CaCd2 [No. 194] / r2SCAN meta-GGA / crystal density 5.89 g/cm3 / ΔE vs. competing phases -43 meV atom⁻¹ / cohesive energy of the solid 1.78 eV atom⁻¹ / total DOS at the Fermi energy 0.42 per eV per atom
NaCr4VS8 [Cm] / r2SCAN meta-GGA / crystal density 3.53 g/cm3 / cohesive energy of the solid 4.22 eV atom⁻¹
gamma-MnS [P63mc] / r2SCAN+rVV10 / crystal density 3.43 g/cm3 / ΔE vs. competing phases 8 meV atom⁻¹ / cohesive energy of the solid 4.37 eV atom⁻¹; vs measured: density = 3.248 g/cm³ (wurtzite); MnS (Fm-3m): cohesive energy = 773 kJ/mol, or 4.01 eV per atom (heats of formation)
PbSb(BF4)F6 [No. 1] / r2SCAN+rVV10 / crystal density 4.90 g/cm3 / cohesive energy of the solid 4.35 eV atom⁻¹
Tl4Cu2Fe4O9 [P-1] / r2SCAN+rVV10 / crystal density 7.13 g/cm3 / ΔE vs. competing phases 10 meV atom⁻¹ / cohesive energy of the solid 4.52 eV atom⁻¹
KPtO3 [No. 221] / r2SCAN meta-GGA / crystal density 7.49 g/cm3 / ΔE vs. competing phases 313 meV atom⁻¹ / cohesive energy of the solid 3.69 eV atom⁻¹ / total DOS at the Fermi energy 0.52 per eV per atom
CsCoFeO4 [No. 149] / r2SCAN meta-GGA / crystal density 4.09 g/cm3 / cohesive energy of the solid 4.60 eV atom⁻¹
Ag3PS4 [No. 31] / r2SCAN meta-GGA / crystal density 4.67 g/cm3 / ΔE vs. competing phases -21 meV atom⁻¹ / cohesive energy of the solid 3.24 eV atom⁻¹